{"formula": "Ca2Ag6Ga3", "sg": "P-62m", "xc": "r2SCAN meta-GGA", "energy above hull [meV/atom]": 77, "cohesive energy [eV/atom]": 2.93, "states at Fermi level [per eV per atom]": 0.40, "unenhanced Sommerfeld coefficient [mJ/(mol K²)]": 10.4, "density [g/cm³]": 6.85}
{"formula": "SrAg2MnBr8", "sg": "P2/m", "xc": "r2SCAN+U+rVV10", "energy above hull [meV/atom]": 62, "states at Fermi level [per eV per atom]": 0.41, "unenhanced Sommerfeld coefficient [mJ/(mol K²)]": 11.6, "density [g/cm³]": 4.79}
{"formula": "Ca3Au4Ga7", "sg": "C2/m", "xc": "r2SCAN meta-GGA", "energy above hull [meV/atom]": 23, "cohesive energy [eV/atom]": 3.42, "states at Fermi level [per eV per atom]": 0.33, "unenhanced Sommerfeld coefficient [mJ/(mol K²)]": 10.9, "density [g/cm³]": 8.47, "formation energy with spin-orbit coupling [eV/atom]": -0.593}
{"formula": "VW5Al2", "sg": "P-4m2", "xc": "r2SCAN meta-GGA", "energy above hull [meV/atom]": 0.0, "cohesive energy [eV/atom]": 6.60, "states at Fermi level [per eV per atom]": 0.32, "unenhanced Sommerfeld coefficient [mJ/(mol K²)]": 6.00, "density [g/cm³]": 14.12, "formation energy with spin-orbit coupling [eV/atom]": -0.123}
{"formula": "FeCo4", "sg": "I4/mmm", "xc": "r2SCAN meta-GGA", "energy above hull [meV/atom]": 4, "cohesive energy [eV/atom]": 4.80, "states at Fermi level [per eV per atom]": 0.79, "unenhanced Sommerfeld coefficient [mJ/(mol K²)]": 9.35, "density [g/cm³]": 8.67}
{"formula": "Hf5Sn3O", "sg": "P63/mcm", "xc": "r2SCAN meta-GGA", "energy above hull [meV/atom]": 65, "cohesive energy [eV/atom]": 5.87, "states at Fermi level [per eV per atom]": 0.47, "unenhanced Sommerfeld coefficient [mJ/(mol K²)]": 10.08, "density [g/cm³]": 12.26, "formation energy with spin-orbit coupling [eV/atom]": -0.933}
{"formula": "YNi2Al2", "sg": "P4/nmm", "xc": "r2SCAN meta-GGA", "energy above hull [meV/atom]": 56, "cohesive energy [eV/atom]": 4.71, "states at Fermi level [per eV per atom]": 0.74, "unenhanced Sommerfeld coefficient [mJ/(mol K²)]": 8.70, "density [g/cm³]": 5.32}
{"formula": "Yb2Au", "sg": "Pnma", "xc": "r2SCAN meta-GGA", "energy above hull [meV/atom]": 0.0, "cohesive energy [eV/atom]": 3.21, "states at Fermi level [per eV per atom]": 0.99, "unenhanced Sommerfeld coefficient [mJ/(mol K²)]": 7.02, "density [g/cm³]": 11.34, "formation energy with spin-orbit coupling [eV/atom]": -0.761}